Ti2MoGe in P4/mmm
functional: r2SCAN
density of states at the Fermi level: 0.48 per eV per atom

Fe₄Pd₅ in P6₃/mcm, No. 193
functional: r2SCAN
density of states at the Fermi level: 0.69 per eV per atom

Ba2ZnPtO6 in Fm-3m
functional: r2SCAN
density of states at the Fermi level: 0.31 per eV per atom

Ba₂BiRhO₆ in Fm-3m, No. 225
functional: r2SCAN
density of states at the Fermi level: 0.55 per eV per atom

Ti₄PTe₅ in C2/m, No. 12
functional: r2SCAN
density of states at the Fermi level: 0.44 per eV per atom

Ag₃In in Pmmn, No. 59
functional: r2SCAN
density of states at the Fermi level: 0.30 per eV per atom

La₈CuGe₅ in I-4, No. 82
functional: r2SCAN
density of states at the Fermi level: 0.68 per eV per atom

FePd₁₂Sn₃ in P4/mmm, No. 123
functional: r2SCAN
density of states at the Fermi level: 0.42 per eV per atom